r2SCAN run on B4 zinc(II) oxide, oxygen–zinc divacancy (remark: at or just beyond a band edge in HSE06) finished: transition level above valence band (0/-2) = 1.58 eV
HSE06 run on LiMg2InSe4 (space group Pmn21), Se vacancy, site 4b at 0.25 0.33 0.12 (remark: further charges may be stable) finished: transition level above valence band (+2/0) = 1.48 eV, transition level below conduction band (+2/0) = 1.63 eV